{"formula": "Ga2Te3", "sg": "Imm2", "xc": "r2SCAN and r2SCAN+rVV10", "remark": "signs depend on the cell's orientation", "Pockels tensor component r13 [pm/V]": 11.1, "Pockels tensor component r51 [pm/V]": 10.0, "Pockels tensor component r33 [pm/V]": 5.08, "Pockels tensor component r42 [pm/V]": -3.90, "Pockels tensor component r23 [pm/V]": -3.49}
{"formula": "Pt2Sc2Zr", "sg": "P4/mbm", "xc": "r²SCAN", "imaginary dielectric function ε_2 (interband only) at 3 eV": 10, "imaginary dielectric function ε_2 (interband only) at 5 eV": 8.0}
{"formula": "CuV2", "sg": "P21/m", "xc": "r²SCAN", "V 3d PDOS at E_F (states/eV/V atom)": 0.75, "Cu 3d PDOS at E_F (states/eV/Cu atom)": 0.12}
{"formula": "film of ScRu on In2AsP(001)", "xc": "r2SCAN with HSE06 band edges", "remark": "this method failed its lab check", "Schottky barrier Φ_n [eV]": -0.24, "Schottky barrier Φ_p [eV]": 0.99}